Computed values

We ran DFT-r2SCAN on Zr2Cr3Mn [No. 12] and found that its Mn local moment is 3.11 μB. We ran DFT-r2SCAN on Sc2TiNbGe2 [P-4m2] and found that its Sc local moment is 0.12 μB and its Nb local moment is 0.04 μB. When Ba2CaMg [No. 44] is calculated with DFT-r2SCAN, the Ca local moment is 0.07 μB and the Mg local moment is -0.04 μB. We ran DFT-r2SCAN on MnCoNi2 [No. 139] and found that its Mn local moment is 3.48 μB, its Co local moment is 2.05 μB and its Ni local moment is 0.76 μB. We ran DFT-r2SCAN on Zr4Ni7Ge6 [Im-3m] and found that its Zr local moment is 0.14 μB. We ran DFT-r2SCAN on AgCrZrS4 [P21/m] and found that its Cr local moment is 2.77 μB. We ran DFT-r2SCAN on Ba2RhPt4Sb3 [No. 115] and found that its Rh local moment is 0.92 μB. When PuBr2Cl2 [No. 65] is calculated with r²SCAN+rVV10, the Pu local moment is 3.91 μB, the Br local moment is -0.05 μB and the Cl local moment is -0.08 μB.